With SCAN, we obtain for Pt substituting for Rh (next to 1 P) in Rh2Ni2AsP (space group P4mm) (1 in 8) (remark: doubtful: it includes the strain energy of another functional's geometry) a ΔE_sub of 0.8 eV.
Calculations on VNa₂OF₄ (space group C2/c) with r2SCAN+U yield an electron effective mass in a direction tilted 6 degrees from the perpendicular to the ab plane of 36 m_0.
Calculations on Cu₉PtIr₂Ni₃ (space group Cm) with PET-OMat-S (machine-learned potential) yield an incompressibility of 178 GPa.
Calculations on Ag2MgInS4 (space group I-4) with r²SCAN yield a η of the EFG at S of 0.95, a S quadrupolar coupling constant C_Q (absolute value) of 9.37 MHz and a highest nuclear quadrupole resonance frequency of sulfur of 5.34 MHz.